DFT results

At the DFT (r2SCAN) level, GaZn₂Rh₃ (space group #164) shows a N(E_F) of 0.33 per eV per atom.